HSE12 predicts that monoclinic La2Cd3Ga2 (C2/m) has an average DOS within approximately ±0.4 eV of the Fermi level of 0.448 states/eV per atom. revTPSS gives VIrO4 (Cmmm) an average DOS within approximately ±0.4 eV of the Fermi level of 0.517 states/eV per atom, a spin polarization near the Fermi level of 41.78 % and a largest atomic spin magnetic moment of 0.848 μB. r2SCAN meta-GGA gives cubic Mg4Hf4Cu3AgIn4 (P-43m) (remark: doubtful) an average DOS within approximately ±0.4 eV of the Fermi level of 0.394 states/eV per atom. r2SCAN+D3(BJ)-ATM predicts that hexagonal NbTe2 (P-6m2) has an average DOS within approximately ±0.4 eV of the Fermi level of 0.747 states/eV per atom. r2SCAN meta-GGA predicts that Al-site As (AsAl) (next to 6 Al and 8 Ru) in tetragonal Ru2Al3 (I4/mmm) (6.67% As) has an average DOS within approximately ±0.4 eV of the Fermi level of 0.216 states/eV per atom. HLE17 gives Ta2V2Cr7WMo4 (I-42m) an average DOS within approximately ±0.4 eV of the Fermi level of 0.791 states/eV per atom. HSE06 hybrid DFT gives a neutral Ge monovacancy (VGe) (site 2 of 5) in monoclinic Ti4GaGe7 (C2) (48-atom cell) an average DOS within approximately ±0.4 eV of the Fermi level of 0.304 states/eV per atom. r2SCAN meta-GGA gives monoclinic PdPtAuCu2 (Cm) an average DOS within approximately ±0.4 eV of the Fermi level of 0.505 states/eV per atom, a max. Γ phonon freq. (computed cell) of 204.3 cm-1 and an energy relative to the composition-weighted average of Pd2AuCu2 and Pt2AuCu2 in their C2/m forms of -2.447 meV/atom.